DFT results

With r2SCAN meta-GGA, we obtain for Rh2In9 (P21/c) a volume of 21.9 Å³ per atom. Calculations on Na1 O6 Pb2 Rh1 (R3) with r2SCAN meta-GGA yield a sunlight absorbed by an opaque piece of 72 %, a daylight through a 10 nm film of 57 %, a width of hyperbolic range of 0.00 eV and a mean interband ε2 from 800 to 2500 nm of 9.2. Calculations on La1 Rb1 Se3 Zn1 (Cmcm) with r2SCAN+rVV10 yield a quadrupole coupling size (La) of 29.8 MHz, a highest NQR line (La) of 6.37 MHz, a field gradient Vzz (Zn) of -4.62 ×10²¹ V/m², a field gradient's asymmetry (Zn) of 0.17, a quadrupole coupling size (Zn) of 13.6 MHz and a highest NQR line (Zn) of 4.06 MHz. Calculations on cubic NiO (start: r²SCAN) with G₀W₀@r2SCAN yield a band gap by G0W0 from r2SCAN of 3.66 eV, a least direct gap within one spin by G0W0 from r2SCAN of 4.00 eV, a splitting of the conduction edge between the spins by G0W0 from r2SCAN of 0.00 eV and a splitting of the valence edge between the spins by G0W0 from r2SCAN of 0.00 eV. Measurements on NiO (Fm-3m) find a band gap of 3.7 eV (rock salt).